We ran DFT (r2SCAN) on Cu5Pt3 in Cmmm and found that its stiffness matrix element C11 is 229 GPa, its stiffness matrix element C12 is 188 GPa, its stiffness matrix element C13 is 179 GPa, its stiffness matrix element C22 is 257 GPa, its stiffness matrix element C23 is 172 GPa and its stiffness matrix element C33 is 259 GPa. When Sr2Li2CoO2S2 in I4/mmm (+1.5% uniaxial strain along [001]) is calculated with MACE-MPA-0 (machine-learned potential) (remark: doubtful: it relaxed to a cell whose proportions differ from the given one's by over 8%), the strain energy is 1.000 meV atom⁻¹ and the σ (uniaxial, tension positive) is 1.321 GPa. We ran DFT-PBEsol on Li3Ag5 in P4/mmm (under 3 GPa) and found that its cell volume per atom is 16.0 Å³ per atom. When PtRh in P2/m is calculated with DFT-PBEsol, the calculated energy gap is 0.00 eV. We ran DFT (r2SCAN) on ScTi4N6 in Cmcm and found that its electron occupation of the 3d subshell per scandium atom is 1.4, its centre of gravity of the occupied Sc 3d states with respect to the Fermi energy is -4.08 eV, its electron occupation of the 3d subshell per titanium atom is 2.2, its centre of gravity of the occupied Ti 3d states with respect to the Fermi energy is -4.51 eV, its electron occupation of the 2p subshell per nitrogen atom is 4.2 and its centre of gravity of the occupied N 2p states with respect to the Fermi energy is -4.40 eV. When Zr2Ru12Si7 in P-6 is calculated with DFT (r2SCAN), the ρ × λ (worst axis) is 67.7 ×10⁻¹⁶ Ω m². When FeMn3P4 in Pm is calculated with DFT (r2SCAN), the stiffness matrix element C44 is 115 GPa, the stiffness matrix element C55 is 147 GPa, the stiffness matrix element C66 is 144 GPa, the stiffness matrix element C15 is 0.6 GPa, the stiffness matrix element C25 is 3.9 GPa and the stiffness matrix element C35 is 0.3 GPa. We ran hybrid DFT (HSE06) on Ga2ZnMgBa in I-4m2 (-1% strain applied along the [110] axis) and found that its lowest optical phonon frequency at Γ (imaginary shown as negative) is 86.79 1/cm. We ran MS0 on Ta2Pt in I4/mmm and found that its E_form is -0.48 eV per atom. When CaGa2Al2 in I4/mmm is calculated with DFT (r2SCAN), the resistivity ρa at room temperature is 20 micro-ohm cm and the c-axis resistivity at room temperature is 50 micro-ohm cm. When TaEuNa5P4 in Cc is calculated with hybrid DFT (HSE06), the calculated energy gap is 1.40 eV. We ran r2SCAN+rVV10 on PtCoO2 (11-20) [R-3m] on a LuNbO4 (110) [C2/c] substrate and found that its minimum atom–atom distance between film and substrate is 1.89 Å and its potential step due to the interface dipole is 1.06 eV. When ThTiGe3 in P63/mmc is calculated with DFT (r2SCAN), the K0 is 114 GPa. We ran HSE06 + spin-orbit coupling on holes in Ba2WS5 in I4mm and found that its maximum PF/τ at room temperature is 4.8 ×10¹⁰ W/(m K² s), its maximum PF/τ at 600 K is 16 ×10¹⁰ W/(m K² s) and its maximum PF/τ at 900 K is 31 ×10¹⁰ W/(m K² s). We ran rVV10 on Sn2Ge2STeSe2 in Pm and found that its E_form is -0.35 eV per atom. When the CaSO4 (001) [Cmcm]/InPO4 (001) [Cmcm] heterojunction is calculated with r2SCAN+rVV10 with HSE06 band edges, the VBO (film − the substrate) is -0.14 eV and the CBO (film − the substrate) is 3.55 eV. When a lanthanum substitutional on strontium in melilite-type CuSr2Si2O7 (1 of 8 replaced) is calculated with DFT (r2SCAN), the net spin magnetisation per cell is 3 μ_B and the maximum spin magnetic moment on a single atom is 0.594 μ_B. We ran DFT (r2SCAN) on Na2KCsTe2 in P4mm and found that its E_form is -1.21 eV per atom. We ran hybrid DFT (HSE06) on AuGeSb in P3m1 and found that its E_form is 0.13 eV per atom. When Ni2GeS4 in Fd-3m is calculated with r2SCAN+rVV10, the E_form is -0.46 eV per atom. When Pm-3m SrZrO3(110) on F-43m TaRuSb(110) is calculated with r2SCAN+rVV10 with HSE06 band edges, the VBO (film − the substrate) is -3.65 eV and the CBO (film − the substrate) is -0.05 eV. We ran r2SCAN with HSE06 band edges on a fluorine substitutional on oxygen in V8BaO21 in P-1 (most favourable growth environment for this defect, position 2i, (x, y, z) = (0.32, 0.69, 0.74)) (remark: further charges may be stable) and found that its defect formation energy ΔHD,q (q = +1, EF = EV) is -2.34 eV. We ran DFT (r2SCAN) on Ti2Hf in P6/mmm and found that its ab-plane ρ × λ is 17.09 10⁻¹⁶ Ω m² and its out-of-plane (c-axis) ρλ product is 23.38 10⁻¹⁶ Ω m². We ran DFT (r2SCAN) on Mn3B2 in P4/mbm (at 6 GPa) and found that its electronic density of states near the Fermi level (within about 0.2 eV) is 0.536 states/eV per atom, its spin polarization near EF is 43.72 % and its maximum spin magnetic moment on a single atom is 2.043 μ_B.